First-principles data

| formula | symmetry | theory | calculated band gap [eV] |
|---|---|---|---|
| ordered PdTe0.25Se1.75 | No. 156 | DFT (PBEsol) | 0.00 |